DFT results

compound	symmetry	case	expt.	method	remark	result
B2O3	P212121	-	B2O3 (amorphous): optical gap = 7.2 eV	hybrid DFT (HSE06)	-	theoretical direct gap Eg^dir 10.17 eV; theoretical band gap including spin-orbit coupling 10.10 eV
C3RuSc2W	Cm, #8	-	-	DFT (r2SCAN)	-	real dielectric function ε1(633 nm) 1.5; ε2 at 633 nm 20
B2O6Pb3	C2/m, #12	-	-	DFT (r2SCAN)	-	net magnetic moment μ 0.00 Bohr magnetons per atom
Bi3CuPd12	P4/mmm, #123	-	-	DFT (r2SCAN)	-	enthalpy of formation -0.20 eV/atom
AuNb2S6	C2/m	-	-	r2SCAN+rVV10	-	elastic stiffness constant C46 -2.4 GPa
GeO4Ti	Cc, #9	+1% (100) biaxial strain	-	G0W0+BSE	-	exciton binding energy (lowest direct state) 2.097 eV; BSE refractive index at 589 nm 1.710
AuCoSn4	P4/mmm, #123	-	-	DFT (r2SCAN)	-	DOS near EF (about ±0.4 eV) 0.473 states/eV per atom
Bi4MgO8	P-1	electrons	-	r2SCAN + SOC	The undoped crystal's own electrons and holes change the coefficient by 10 μV/K or more up to 10¹⁸ per cm³ at 900 K, and the second set's often at heavier doping and lower temperature too. Those values hang on the gap, and on giving electrons and holes the same relaxation time. r2SCAN usually makes a gap too narrow. HSE06 gives these bands a gap of 1.68 eV	thermoelectric power (TEP) at 600 K with doping of 1e+18 per cubic centimetre -629 uV/K; thermoelectric power (TEP) at 600 K with doping of 1e+19 per cubic centimetre -431 uV/K; thermoelectric power (TEP) at 600 K with doping of 1e+20 per cubic centimetre -238 uV/K; thermoelectric power (TEP) at 600 K with doping of 1e+21 per cubic centimetre -79 uV/K
ErLiO8W2	P2/c, #13	-	-	DFT (r2SCAN)	-	density of states effective mass for electrons 5.3 m_e; effective DOS Nc (T = 300 K) 3.1e+20 cm^-3; gap to the next-higher conduction band 0.00 eV; effective mass (holes) 3.5 m_e; density of states effective mass of holes 4.2 m_e; effective density of states for holes at T = 300 K 2.2e+20 cm^-3
Lu7O12Y	I212121, #24	-	-	DFT (r2SCAN)	-	largest linear electro-optic coefficient 0.13 pm/V; largest EO figure of merit n³r 0.97 pm/V; largest electro-optic n³r normalised to the permittivity along the field 0.08 pm/V
Cs2I6LiY	Fm-3m, #225	under uniaxial strain of +2% in the [110] direction	-	B1WC	-	V/N 41.4 A^3/atom
Ti3PbO	Pm-3m	-	-	DFT (PBEsol)	-	volumetric mass density 8.269 g/cm3; mean nearest-neighbour (NN) spacing 2.270 Å; unit-cell parameter a 4.192 Å; avg. NN distance at the Pb site (12 neighbors) 2.964 Å